First-principles data

antiperovskite AlLa3C | LDA | unit cell volume 132.0 Å³ | number of formula units Z 1
InGaAlSb3 (P3m1) | PW91 | unit cell volume 195.3 Å³ | number of atoms in the cell 6
titanium tungsten vanadium carbide (Ti4WV3C4) (R3m) | PBEsol | conventional cell volume (hexagonal axes) 427.9 Å³ | number of formula units Z 3
wurtsalt ZrZnN2 | r2SCAN | volume of the conventional unit cell 49.12 Å³ | number of formula units Z 1
C21H12Cl2N2O3 (P-1) | r2SCAN+rVV10 | unit cell volume (80 atoms) 835.2 Å³ | volume per atom 10.44 Å³
AgNbS3 (R3c) | PBEsol | unit-cell volume (hexagonal axes) 588.7 Å³ | number of atoms in the cell 30 | volume per atom 19.62 Å³
Fe2PtPd4Ni5 (Pm) | EAM (force field) | unit cell volume (Z = 1) 152.6 Å³
LuZr3In2 (P-3m1) | PBEsol | unit cell volume 134.3 Å³ | number of formula units Z 1
Am4O4S3 (Amm2) | r2SCAN | unit-cell volume (22 atoms) 399.7 Å³ | volume per atom 18.17 Å³
Li2Ni3TaO8 (R-3m) | PBE+U | conventional cell volume (hexagonal axes, Z = 3) 445.2 Å³
Pt3MoSe5Te3 (P3m1) | r2SCAN+rVV10 | volume of the conventional unit cell (Z = 1) 277.5 Å³
MgIrO3 (P-1) | r2SCAN+rVV10 | unit-cell volume (Z = 2) 104.4 Å³
intermetallic YPdAu4 (F-43m) | HSE06 | unit cell volume 460.0 Å³ | number of formula units Z 4
intermetallic Hf5Fe (C2/m) | PBEsol | volume of the conventional unit cell (Z = 2) 231.4 Å³ | volume per atom 19.29 Å³
strontium calcium hafnium oxide (SrCaHf2O6) (P4/mmm) | PBEsol | unit cell volume (10 atoms) 136.3 Å³
B3 aluminum antimonide | PBE+D3(BJ) | cell volume (Z = 4) 233.4 Å³